compound, symmetry, method, volume of the unit cell [Å³], number of formula units Z
Ca2Sc2O5, P4/mmm, SCAN+rVV10, 121.4, 1